Calculated properties

## In2ZrF6 in P-3m1
r2SCAN+rVV10 results
E above hull: 69 meV atom⁻¹
cohesive energy E_c: 4.89 eV atom⁻¹
ρ_calc: 3.97 g cm⁻³

## CsCl-type SrSe in Pm-3m
DFT-HSE06 results
CBM effective mass: 0.39 m₀

## YCuS2 in P212121
GW (G₀W₀@r2SCAN) results
renormalisation factor Z at the valence-band maximum: 0.71
Z(CBM): 0.79

## CuScS2 in P3m1, (10-13) slab
DFT-r2SCAN results
surface energy σ: 0.6 J/m^2

## SrCo2NbN3 in Cmcm
DFT-r2SCAN results
atomic volume: 15 Å³/atom

## monoclinic Al2Mo3O12
r2SCAN0 results
E_f: -2.4 eV atom⁻¹

## La2YSnN in P4/mmm
DFT-HSE06 results
theoretical band gap E_g: 0.0 eV

## amorphous In24.8Ga15.2O60
r2SCAN+rVV10 results
remark: a learned potential made the glass; this method failed its lab check; its conductivities tend to be low
thermal conductivity at 600 K from Allen-Feldman theory: 0.896 W/mK

## TaPd2Cu in I4/mmm
DFT-r2SCAN results
optical reflectivity R at 450 nm: 52 %
optical reflectivity R at 550 nm: 53 %
optical reflectivity R at 633 nm: 50 %
optical reflectivity R at 650 nm: 50 %

## AgNpBr5 in C2/c
DFT-HSE06 results
theoretical band gap E_g: 2.4 eV

## La2PdAs2 in P6_3/mmc
rMGGAC results
DOS within ~0.2 eV of E_F: 0.198 states/eV per atom

## Cu2ZnSnSeS3 in P1
DFT-HSE06 results
theoretical band gap E_g: 1.3 eV

## Ba6Bi3P in P21/c
r2SCAN+rVV10 results
elastic tensor component C44: 11.1 GPa
elastic tensor component C55: 6.8 GPa
elastic tensor component C66: 13.0 GPa
elastic tensor component C15: -0.5 GPa
elastic tensor component C25: -1.8 GPa
elastic tensor component C35: 1.8 GPa

## KAuF6 in R-3m
DFT-HSE06 results
optical permittivity ε_opt: 2.39
index of refraction (n): 1.55
birefringence: 0.054
below-gap reflectance: 0.046
electronic polarizability: 9.13 Å³ per formula unit

## ZrNi4Al2 in P21/m
DFT-r2SCAN results
atomic volume: 13 Å³/atom

## hcp Li in P63/mmc
DFT-r2SCAN results
shortest Li–Li distance: 3.09 Å